DFT results

r²SCAN+U run on Mg₁₄CoVO₁₆ (Pmmm) finished: centroid of the Mg-projected phonon DOS = 346 cm-1, centroid of the Co-projected phonon DOS = 225 cm-1, centroid of the V-projected phonon DOS = 294 cm-1, centroid of the O-projected phonon DOS = 444 cm-1
r2SCAN run on MgPt₃(SO₄)₆ (R3) finished: centroid of the Mg-projected phonon DOS = 276 cm-1, centroid of the Pt-projected phonon DOS = 162 cm-1, centroid of the S-projected phonon DOS = 671 cm-1, centroid of the O-projected phonon DOS = 520 cm-1
r2SCAN run on stannite Cu₂HgSnSe₄ finished: centroid of the Cu-projected phonon DOS = 114 cm-1, centroid of the Hg-projected phonon DOS = 58 cm-1, centroid of the Sn-projected phonon DOS = 135 cm-1, centroid of the Se-projected phonon DOS = 149 cm-1
r2SCAN run on CsC₄O₃N₂H₄I (P1̄) finished: centroid of the Cs-projected phonon DOS = 52 cm-1, centroid of the C-projected phonon DOS = 936 cm-1, centroid of the O-projected phonon DOS = 489 cm-1, centroid of the N-projected phonon DOS = 748 cm-1, centroid of the H-projected phonon DOS = 1673 cm-1, centroid of the I-projected phonon DOS = 53 cm-1
r2SCAN run on YRh2Ge2 (I4/mmm) finished: centroid of the Y-projected phonon DOS = 118 cm-1, centroid of the Rh-projected phonon DOS = 169 cm-1, centroid of the Ge-projected phonon DOS = 197 cm-1
r2SCAN run on HfFeRhAl (F-43m) finished: average phonon frequency = 210 cm-1, Debye temperature θD from the average phonon frequency = 403 K, max. phononic bandgap width = 42 cm-1, energy of zero-point lattice vibrations = 39.1 meV/atom, specific heat capacity at constant volume cV (T = 298 K) = 0.250 J/(g K)
r²SCAN+rVV10 run on Ag₆SnTe₄ (Fmm2) finished: centroid of the Ag-projected phonon DOS = 72 cm-1, centroid of the Sn-projected phonon DOS = 77 cm-1, centroid of the Te-projected phonon DOS = 91 cm-1
r²SCAN+rVV10 run on CsAuTe (Pmma) finished: centroid of the Cs-projected phonon DOS = 53 cm-1, centroid of the Au-projected phonon DOS = 71 cm-1, centroid of the Te-projected phonon DOS = 100 cm-1